cubic LiF(100)/orthorhombic Bi<sub>2</sub>TeO<sub>5</sub>(100) junction | r2SCAN+rVV10 | interface separation energy 0.381 J/m2 | shortest distance across the interface 2.11 Å | interface dipole potential 0.244 eV
Ta4MoVC6 (C2/m) | HSE06 hybrid DFT | calculated bandgap energy 0.0 eV
ordered Mg<sub>0.4</sub>Cd<sub>0.6</sub>S (R-3m), biaxially strained by +1% in the (10-10) plane | DFT (PBEsol) | calculated minimum vertical band gap 1.267 eV
R-3c Ba3W2O9(11-23) on Fm-3m K2Se(110) | r2SCAN+rVV10 with HSE06 band edges | valence band offset ΔE<sub>v</sub> (positive if lower in the substrate) -2.27 eV | conduction band offset ΔE<sub>c</sub> (positive if lower in the substrate) -0.30 eV
AgCuHgSiSe4 (I-4), holes | r2SCAN + spin-orbit coupling (remark: The undoped crystal's own electrons and holes change the coefficient by 10 μV/K or more up to 10¹⁸ per cm³ at 300 K, up to 10¹⁹ at 600 K and up to 10²⁰ at 900 K, and the second set's often at heavier doping and lower temperature too. Those values, of which some even have their sign reversed, hang on the gap, and on giving electrons and holes the same relaxation time. r2SCAN usually makes a gap too narrow. HSE06 gives these bands a gap of 0.80 eV) | maximum S²σ/τ at room temperature 24 ×10¹⁰ W/(m K² s) | maximum S²σ/τ at 600 K 55 ×10¹⁰ W/(m K² s) | maximum S²σ/τ at 900 K 71 ×10¹⁰ W/(m K² s)
Mn<sub>2</sub>Cu<sub>2</sub>Al<sub>3</sub> (Cmmm) | r2SCAN meta-GGA | E<sub>form</sub> -0.2 eV per atom
Rb2Zn3(SeO3)4 (P21/c) | revPBE | E<sub>form</sub> -1.1 eV per atom
GeVO<sub>3</sub> (R-3), start: HSE06 | G0W0@HSE06 | E<sub>g</sub> (G0W0/HSE06) 3.08 eV | smallest direct QP gap between same-spin bands from one-shot GW on HSE06 3.23 eV | spin splitting of the conduction band edge (HSE06+G0W0) 0.00 eV | energy separation between spin-up and spin-down valence band maxima from one-shot GW on HSE06 0.00 eV
Ba2Pd3PtGa4 (P-4m2) | r2SCAN meta-GGA | E<sub>form</sub> -0.7 eV per atom
CsCeAgSe<sub>3</sub> (P2<sub>1</sub>/m) | r2SCAN+rVV10 | number of electrons in occupied 5p states per Cs atom 6.0 | occupied Cs 5p band center relative to the valence band maximum -8.29 eV | number of electrons in occupied 4d states per Ag atom 9.8 | occupied Ag 4d band center relative to the valence band maximum -3.77 eV | number of electrons in occupied 5d states per Ce atom 2.2 | number of electrons in occupied 4f states per Ce atom 1.0
ordered Hf<sub>0.875</sub>Zr<sub>0.125</sub>O<sub>2</sub> (I-4m2) | r2SCAN meta-GGA | B<sub>0</sub> 200 GPa
Ti<sub>3</sub>Sn<sub>7</sub>O<sub>20</sub> (Cmmm) | r2SCAN meta-GGA | E<sub>compound</sub> − E<sub>competing</sub> phases 22 meV atom⁻¹ | cohesion energy 5.41 eV per atom